Simulation summary

DFT-r2SCAN run on Ta5NbC6(131) slab (space group C2/m), terminated by Ta5NbC6 over Ta5NbC6 finished: directionally averaged tensile surface stress = 4.7 N/m
DFT-r2SCAN run on Ba2Ir3O9(100) slab (space group I23), terminated by a half-occupied layer of Ba over a half-occupied layer of O, a half-occupied layer of O, a half-occupied layer of Ba and IrO2 finished: directionally averaged tensile surface stress = 0.8 N/m
DFT-r2SCAN run on CuAgZn2(100) slab (space group P4/mmm), terminated by a half-occupied layer of Zn over CuAg finished: directionally averaged tensile surface stress = 1.9 N/m
r2SCAN+rVV10 run on Bi3AsS6(130) slab (space group Cmc21), terminated by 2 S over Bi finished: directionally averaged tensile surface stress = -0.3 N/m
DFT-r2SCAN run on CuAl(001) slab (space group C2/m), terminated by Al over Cu finished: directionally averaged tensile surface stress = 3.1 N/m
DFT-r2SCAN run on Zr8C2N (space group C2/m), (100) surface, ending in Zr over Zr3C finished: directionally averaged tensile surface stress = 1.6 N/m
DFT-r2SCAN run on CuMnHfSe4(011) slab (space group Imma), terminated by a half-occupied layer of Mn over Cu finished: directionally averaged tensile surface stress = 0.1 N/m
DFT-r2SCAN run on HfZr2C3(10-1) slab (space group C2/m), terminated by HfZr2C3 over HfZr2C3 finished: directionally averaged tensile surface stress = 3.0 N/m
DFT-r2SCAN run on LaCuOSe (space group P4/nmm), (100) surface, ending in LaCuOSe over LaCuOSe finished: directionally averaged tensile surface stress = 0.2 N/m
DFT-r2SCAN run on Bi4Nb2O11(001) slab (space group P-1), terminated by a half-occupied layer of O over O finished: directionally averaged tensile surface stress = 0.7 N/m
DFT-r2SCAN run on clathrate-I Si(110) slab, terminated by a half-occupied layer of Si over Si and 2 Si finished: directionally averaged tensile surface stress = 0.4 N/m
DFT-r2SCAN run on xifengite (Fe5Si3), (10-10) slab, terminated by Si over Fe finished: directionally averaged tensile surface stress = 3.7 N/m
r2SCAN+rVV10 run on SrSnP(100) slab (space group P4/nmm), terminated by SrSnP over SrSnP finished: directionally averaged tensile surface stress = 0.3 N/m
DFT-r2SCAN run on omega-phase FeCu2Al7(100) slab, terminated by Cu over 2 Al finished: directionally averaged tensile surface stress = 1.2 N/m
DFT-r2SCAN run on Mn3NiIr4(112) slab (space group Pmmm), terminated by Mn3NiIr4 over Mn3NiIr4 finished: directionally averaged tensile surface stress = 2.0 N/m
DFT-r2SCAN run on MnGaSe3(001) slab (space group Pnma), terminated by Se over Se and Mn finished: directionally averaged tensile surface stress = 0.7 N/m
DFT-r2SCAN run on Zr5Ge4(110) slab (space group P41212), terminated by Zr5Ge4 over 2 Ge finished: directionally averaged tensile surface stress = 1.3 N/m
DFT-r2SCAN run on Sm3Os(001) slab (space group Pnma), terminated by Os over Sm finished: directionally averaged tensile surface stress = -0.4 N/m
DFT-r2SCAN run on Nb5Si3(101) slab (space group I4/mcm), terminated by a half-occupied layer of Si over Nb finished: directionally averaged tensile surface stress = 2.2 N/m
DFT-r2SCAN run on CaNiIn5(112) slab (space group P4/mmm), terminated by 2 In over CaNiIn finished: directionally averaged tensile surface stress = 1.6 N/m
DFT-r2SCAN run on GaV2O5 (space group P-1), (01-1) surface, ending in Ga over half a plane of O, O and V finished: directionally averaged tensile surface stress = -0.5 N/m
DFT-r2SCAN run on ZrPd2(001) slab (space group I4/mmm), terminated by Pd over Zr finished: directionally averaged tensile surface stress = 1.6 N/m
r2SCAN+rVV10 run on In2GaAs3 (space group I-4m2), (100) surface, ending in In2GaAs3 over In2GaAs3 finished: directionally averaged tensile surface stress = 0.6 N/m
DFT-r2SCAN run on ScRh2Ge(112) slab (space group I4/mmm), terminated by ScRh2Ge over ScRh2Ge finished: directionally averaged tensile surface stress = 2.5 N/m